Task: estimate the r2SCAN+rVV10 shifted to the HSE06 gap result for orthorhombic Ac$_2$Te$_2$S in Cmc2$_1$.
Answer: computed excess of the optical onset over the energy gap 0.41 eV, direct absorption edge (α = 10 μm⁻¹) 3.07 eV, α$_{dir}$(589 nm) 0.13 per μm and limiting efficiency of a 0.5-micrometre-thick solar cell based on the direct absorption spectrum 12.8 %

Task: estimate the r2SCAN shifted to the HSE06 gap with spin–orbit coupling result for monoclinic Ba$_2$Bi$_2$O$_2$S$_3$ in C2/m.
Answer: computed excess of the optical onset over the energy gap 0.06 eV, direct absorption edge (α = 10 μm⁻¹) 2.40 eV, α$_{dir}$(589 nm) 4.7 per μm and limiting efficiency of a 0.5-micrometre-thick solar cell based on the direct absorption spectrum 23.9 %

Task: estimate the r2SCAN shifted to the HSE06 gap result for monoclinic Ba$_3$RuO$_6$ in P2$_1$/c.
Answer: computed excess of the optical onset over the energy gap 0.00 eV, direct absorption edge (α = 10 μm⁻¹) 1.38 eV, α$_{dir}$(589 nm) 4.9 per μm and limiting efficiency of a 0.5-micrometre-thick solar cell based on the direct absorption spectrum 29.1 %

Task: estimate the r2SCAN shifted to the HSE06 gap result for orthorhombic CuPtO$_2$ in Pmna.
Answer: computed excess of the optical onset over the energy gap 0.37 eV, direct absorption edge (α = 10 μm⁻¹) 2.87 eV, α$_{dir}$(589 nm) 0.00 per μm and limiting efficiency of a 0.5-micrometre-thick solar cell based on the direct absorption spectrum 5.5 %

Q: What does r2SCAN+rVV10 shifted to the HSE06 gap give for SrCa2Te3 in P-3m1?
A: The computed excess of the optical onset over the energy gap is 1.04 eV, the direct absorption edge (α = 10 μm⁻¹) is 3.46 eV, the α$_{dir}$(589 nm) is 0.00 per μm and the limiting efficiency of a 0.5-micrometre-thick solar cell based on the direct absorption spectrum is 1.3 %.

Task: estimate the r2SCAN shifted to the HSE06 gap result for monoclinic Y$_2$MgRhO$_6$ in P2$_1$/c.
Answer: computed excess of the optical onset over the energy gap 0.00 eV, direct absorption edge (α = 10 μm⁻¹) 1.69 eV and limiting efficiency of a 0.5-micrometre-thick solar cell based on the direct absorption spectrum 27.1 %

Q: What does r2SCAN+rVV10 shifted to the HSE06 gap give for triclinic RbPuH$_2$Cl$_8$ in P-1?
A: The computed excess of the optical onset over the energy gap is 0.36 eV, the direct absorption edge (α = 10 μm⁻¹) is 2.96 eV, the α$_{dir}$(589 nm) is 0.00 per μm and the limiting efficiency of a 0.5-micrometre-thick solar cell based on the direct absorption spectrum is 11.1 %.

Task: estimate the r2SCAN+rVV10 shifted to the HSE06 gap result for triclinic Ge$_4$Se$_3$S in P-1.
Answer: computed excess of the optical onset over the energy gap 0.48 eV, direct absorption edge (α = 10 μm⁻¹) 2.22 eV, α$_{dir}$(589 nm) 6.8 per μm and limiting efficiency of a 0.5-micrometre-thick solar cell based on the direct absorption spectrum 22.0 %

Q: What does r2SCAN shifted to the HSE06 gap give for monoclinic K$_2$Ca$_2$IrO$_6$ in C2/m?
A: The computed excess of the optical onset over the energy gap is 0.03 eV, the direct absorption edge (α = 10 μm⁻¹) is 2.54 eV, the α$_{dir}$(589 nm) is 0.00 per μm and the limiting efficiency of a 0.5-micrometre-thick solar cell based on the direct absorption spectrum is 9.5 %.

Q: What does r2SCAN shifted to the HSE06 gap give for KAgPO₄ in #33?
A: The computed excess of the optical onset over the energy gap is 0.05 eV, the direct absorption edge (α = 10 μm⁻¹) is 1.78 eV, the α$_{dir}$(589 nm) is 28 per μm and the limiting efficiency of a 0.5-micrometre-thick solar cell based on the direct absorption spectrum is 26.9 %.

Q: What does r2SCAN shifted to the HSE06 gap give for Cs2NaMn(CN)6 in P21/c?
A: The computed excess of the optical onset over the energy gap is 0.10 eV, the direct absorption edge (α = 10 μm⁻¹) is 5.24 eV, the α$_{dir}$(589 nm) is 0.00 per μm and the limiting efficiency of a 0.5-micrometre-thick solar cell based on the direct absorption spectrum is 2.8 %.

Task: estimate the r2SCAN shifted to the HSE06 gap result for triclinic YZr$_5$O$_{12}$ in P1.
Answer: computed excess of the optical onset over the energy gap 0.05 eV, direct absorption edge (α = 10 μm⁻¹) 2.33 eV, α$_{dir}$(589 nm) 0.00 per μm and limiting efficiency of a 0.5-micrometre-thick solar cell based on the direct absorption spectrum 16.9 %

Task: estimate the r2SCAN shifted to the HSE06 gap result for monoclinic Au$_3$PoO$_6$ in C2/m.
Answer: computed excess of the optical onset over the energy gap 0.10 eV, direct absorption edge (α = 10 μm⁻¹) 1.12 eV and limiting efficiency of a 0.5-micrometre-thick solar cell based on the direct absorption spectrum 29.3 %

Task: estimate the r2SCAN+rVV10 shifted to the HSE06 gap result for tetragonal SrCa$_2$BiP in P4/mmm.
Answer: computed excess of the optical onset over the energy gap 0.11 eV, direct absorption edge (α = 10 μm⁻¹) 1.36 eV, α$_{dir}$(589 nm) 27 per μm and limiting efficiency of a 0.5-micrometre-thick solar cell based on the direct absorption spectrum 8.6 %

Q: What does r2SCAN shifted to the HSE06 gap with spin–orbit coupling give for orthorhombic Ba$_2$BiAlS$_5$ in Cmc2$_1$?
A: The computed excess of the optical onset over the energy gap is 0.19 eV, the direct absorption edge (α = 10 μm⁻¹) is 2.83 eV, the α$_{dir}$(589 nm) is 0.00 per μm and the limiting efficiency of a 0.5-micrometre-thick solar cell based on the direct absorption spectrum is 11.4 %.

Q: What does r2SCAN shifted to the HSE06 gap give for Na2TaNbN4 in P2/m?
A: The computed excess of the optical onset over the energy gap is 0.19 eV, the direct absorption edge (α = 10 μm⁻¹) is 2.52 eV, the α$_{dir}$(589 nm) is 0.70 per μm and the limiting efficiency of a 0.5-micrometre-thick solar cell based on the direct absorption spectrum is 18.5 %.